Simulation summary

formula; symmetry; case; method; result
PbTe; I4/mmm, #139; -; r2SCAN+rVV10; "layer electron affinity 3.15 eV; layer thickness between outermost nuclei 3.26 Å; layer strain when freed -0.3 %; layer spacing in the crystal 6.83 Å; shortest contact between layers 3.83 Å"
TiRuAl; Amm2, #38; uniaxially strained by -1.5% along [001]; rev-vdW-DF2; volume 15.4 Å³ per atom